DFT results

K2TlFeO4 (I-4)
functional: MACE-MPA-0+D3(BJ) (machine-learned potential)
remark: not the ground state
atomic volume: 17.6 Å^3/atom

amorphous germanium-antimony-selenium (22 at.% Ge, 42 at.% Sb and 36 at.% Se)
functional: r2SCAN+rVV10
remark: a learned potential made the glass; this method failed its lab check; its conductivities tend to be low
thermal conductivity at 300 K from Allen-Feldman theory: 0.163 W/m·K
thermal diffusivity at 300 K: 0.120 mm²/s

Hg2SnSiP4 (I-4, #82)
functional: r2SCAN
frequency of the highest polar LO mode: 463 cm^-1

MnZrO3 (R3c, #161)
functional: r2SCAN+U shifted to the HSE06 gap
ordinary refractive index at 589 nm: 2.13
refractive index at 589 nm for light polarized along c: 2.08

AgSnF5(100) surface (C2/c, #15)
functional: r2SCAN
surface energy σ: 0.22 J/m²

Nd3S2Br5 (Pnma, #62)
functional: r2SCAN+rVV10
average Bader volume of Nd: 19.0 Å3
average Bader volume of S: 27.4 Å3
average Bader volume of Br: 33.0 Å3

InAsS3(001) surface (Pnma, #62), outermost layer S, subsurface As
functional: r2SCAN+rVV10
average surface stress (f_xx + f_yy)/2 (positive in tension): 0.4 N/m

Lu4Pt4AlGa (C2/m, #12)
functional: MACE-MPA-0 (machine-learned potential)
transverse elastic wave velocity in the polycrystal: 1.717 km/s
θ_D^el: 211.9 K

Zr3In(10-10) surface (P63/mmc, #194), film thickness 10.8 Å
functional: vdW-DF3-opt2
remark: doubtful: it includes the strain energy of another functional's geometry
surface energy σ: 1.86 J/m²

C8H16Br4S4Sn (Cmcm, #63)
functional: r2SCAN+rVV10
mean Bader charge on tin atoms: 1.72 e
mean Bader charge on carbon atoms: -0.09 e
mean Bader charge on hydrogen atoms: 0.07 e
mean Bader charge on sulfur atoms: 0.00 e
mean Bader charge on bromine atoms: -0.52 e

LiIn2TiCl6 (P-1, #2)
functional: r2SCAN+U
effective mass m_n* for electrons 7° away from the c axis: 3.1 m_0
electron mass 10° off the [111] direction: 5.1 m_0

VFe5Si4 (P4/mmm)
functional: r2SCAN
vanadium site moment: 0.43 μ_B

amorphous Si59C30H11 at 2.149 g/cm³
functional: r2SCAN+rVV10
remark: a learned potential made the glass
elastic modulus (E): 113.677 GPa
mean bond distance: 2.071 Å
ΔE_form: 0.226 eV/atom
pressure: -4.960 GPa

CaGa2P2 (P63/mmc), at 300 K
functional: r2SCAN
lattice thermal conductivity along the a axis: 11 W/m·K
lattice contribution to the b-axis thermal conductivity: 11 W/m·K
c-axis phonon thermal conductivity k_ph: 7.8 W/m·K

KPb4S5(31-2) surface (C2/m, #12)
functional: r2SCAN+rVV10
surface energy σ: 0.33 J/m²

RhGe2Te2Se2 (C2/m, #12)
functional: r2SCAN+rVV10
reflectance at 450 nm: 42 %
reflectance at 550 nm: 44 %
reflectance at 633 nm: 47 %
reflectance at 650 nm: 46 %